compound, symmetry, theory, entropy at 298.15 K [J/(mol K)]
In2PN, R3m, DFT (PBEsol), 114.92